Computed values

Within r²SCAN, cubic SrCd2 intermetallic in Fd-3m is found to have a cell volume V (24 atoms) of 665.0 Å³. orthorhombic gold gallium telluride (AuGaTe2) in Ibam was studied in PET-OMAD-S+D3(BJ) (machine-learned potential) (remark: doubtful: it relaxed to a cell whose proportions differ from the given one's by over 8%), where its volume of the conventional unit cell equals 400.3 Å³, its number of atoms in the cell equals 16 and its volume per atom equals 25.02 Å³. rhombohedral Cu2Cr3AsS8 in R-3m was studied in r²SCAN, where its volume of the conventional unit cell (hexagonal axes) equals 728.7 Å³, its number of atoms in the cell equals 42 and its volume per atom equals 17.35 Å³. tetragonal rubidium yttrium chromium oxide (RbYCrO4) in P4/nmm was studied in PBE+U, where its unit cell volume (14 atoms) equals 197.3 Å³. Within r²SCAN, Cs2SrMgBi2 in P-4m2 is found to have a cell volume V (6 atoms) of 266.8 Å³. monoclinic La2ThScNi4 intermetallic in Pm was studied in r²SCAN, where its cell volume equals 163.2 Å³ and its number of atoms in the cell equals 8. orthorhombic gallium aluminum nitride (Ga2AlN3) in Immm was studied in SevenNet-l3i5+D3(BJ) (machine-learned potential), where its unit cell volume equals 109.2 Å³, its number of formula units Z equals 2 and its volume per atom equals 9.096 Å³. orthorhombic FePdSnGeS4 in Pca2_1 was studied in r2SCAN+rVV10, where its cell volume equals 1135 Å³ and its number of atoms in the cell equals 64. Within PET-OMat-S (machine-learned potential), L12 titanium trialuminide is found to have a unit-cell volume (4 atoms) of 63.00 Å³. PtNi2Cu3 in Pm was studied in MACE-MPA-0 (machine-learned potential), where its cell volume V (6 atoms) equals 74.20 Å³. Within r2SCAN+D3(BJ), monoclinic Bi6SeS5Te3 in Cm is found to have a unit cell volume of 876.9 Å³, a number of atoms in the cell of 30 and a volume per atom of 29.23 Å³. Within MACE-MPA-0+D3(BJ) (machine-learned potential), rhombohedral barium vanadium fluoride (BaVF6) in R-3m is found to have a unit cell volume (hexagonal axes) of 354.4 Å³ and a number of atoms in the cell of 24.